Simulation summary

DFT (r2SCAN) run on Dy₃NiSi₂ [Pnma] (remark: 4f moments left out) finished: logarithmic derivative of the magnetic moment with respect to volume = -0.15, bulk modulus = 83.7 GPa
DFT (r2SCAN) run on MnPd₂Pt [P4/mmm] finished: logarithmic derivative of the magnetic moment with respect to volume = 0.30, bulk modulus = 180 GPa
DFT (r2SCAN) run on Sc3CuS [Cmcm] finished: logarithmic derivative of the magnetic moment with respect to volume = 1.35, bulk modulus = 86.1 GPa
DFT (r2SCAN) run on MoCoRh₂ [Cmcm] finished: logarithmic derivative of the magnetic moment with respect to volume = 1.54, bulk modulus = 258 GPa